First-principles data

We ran DFT (PBEsol) on LiGa2 in Fm-3m and found that its formation energy is 0.0 eV per atom.

When TiRuPtSi2 in I-4m2 is calculated with DFT (r2SCAN), the formation energy is -0.7 eV per atom.

We ran r²SCAN+rVV10 on ZnBeI4 in I-4 and found that its formation energy is -0.7 eV per atom.

When InGa2As3 in I-4m2 is calculated with DFT (PBE), the formation energy is -0.3 eV per atom.

We ran r²SCAN+rVV10 on ordered Mg0.75Cd0.25Se in Amm2 and found that its formation energy is -1.2 eV per atom.

We ran DFT (r2SCAN) on Pt2CuSi in P4/mmm and found that its formation energy is -0.4 eV per atom.

We ran DFT (r2SCAN) on SrMnP2 in P2_1/m and found that its formation energy is -0.9 eV per atom.

When Re6SiB2 in Pbcn is calculated with DFT (r2SCAN), the formation energy is -0.1 eV per atom.

When BaSn in Cmcm is calculated with PET-OMAD-S (machine-learned potential), the formation energy is -0.7 eV per atom.

We ran DFT (r2SCAN) on MgPt2Si in P-6m2 and found that its formation energy is -0.6 eV per atom.

When Se2Br2 in Aea2 is calculated with r²SCAN+D4, the formation energy is -0.1 eV per atom.

We ran DFT (PBEsol) on SrBiI in I4/mmm and found that its formation energy is -1.2 eV per atom.

We ran r²SCAN+rVV10 on K2Al2As2O7 in P6_3mc and found that its formation energy is -2.3 eV per atom.

We ran DFT (PBEsol) on CdHgZn2Te4 in R3m and found that its formation energy is -0.3 eV per atom.

When Cu3Au-type Pt3In is calculated with PET-OMat-S (machine-learned potential), the formation energy is -0.4 eV per atom.

When O3-NaRhO2 in R-3m is calculated with SCAN, the formation energy is -1.5 eV per atom.